1. Ni7O8 (space group P-1): r²SCAN+U cell volume V 285.0 Å³, number of atoms in the cell 30, volume per atom 9.500 Å³
2. AgCu₄Ir (space group Pm): PBEsol cell volume V (Z = 1) 76.45 Å³
3. A-La₂O₃: PET-MAD-S 1.6+D3(BJ) (machine-learned potential) cell volume V (5 atoms) 80.50 Å³
4. F₆LiNi₂ (space group P312): r²SCAN+U cell volume V 97.11 Å³, number of atoms in the cell 9